Simulation summary

DFT (r2SCAN) gives Mn2AgZn9 (P4/mmm) a cell volume (12 atoms) of 170.6 Å³ and a volume per atom of 14.22 Å³.

r2SCAN+rVV10 predicts that rhombohedral BeF$_{8}$Pb$_{3}$ (R3) has a cell volume (hexagonal axes) of 564.5 Å³ and a number of formula units Z of 3.

DFT (r2SCAN) gives NaBaCdBi (P4/nmm) a cell volume (8 atoms) of 272.3 Å³.

DFT-PBEsol predicts that monoclinic Ag$_{2}$SSe$_{3}$SiZn (Cm) has a cell volume (16 atoms) of 361.6 Å³.

r2SCAN+rVV10 gives monoclinic Al$_{3}$Ni$_{2}$Ru$_{3}$Ti$_{2}$ (C2/m) a cell volume of 262.2 Å³ and a number of atoms in the cell of 20.

DFT (r2SCAN) gives orthorhombic Fe$_{2}$S$_{3}$Sr (Pmc2$_{1}$) a cell volume of 512.6 Å³ and a number of formula units Z of 4.

DFT (r2SCAN) predicts that monoclinic Li$_{2}$Na$_{2}$Se$_{4}$Zr (C2/m) has a cell volume (18 atoms) of 402.1 Å³.

DFT (r2SCAN) gives orthorhombic FeNiRuV (Pmmm) a cell volume of 49.12 Å³ and a number of atoms in the cell of 4.

DFT (r2SCAN) predicts that monoclinic Mn$_{5}$O$_{12}$Y$_{3}$ (Pm) has a cell volume (Z = 1) of 215.8 Å³.

DFT (r2SCAN) predicts that PaCo5 (F-43m) has a cell volume (Z = 4) of 320.6 Å³.

DFT (r2SCAN) predicts that monoclinic AsO$_{8}$PTb$_{2}$ (Pc) has a cell volume (24 atoms) of 286.1 Å³ and a volume per atom of 11.92 Å³.

DFT-PBEsol predicts that AgHgBi2As2 (Pm) has a cell volume (6 atoms) of 146.9 Å³.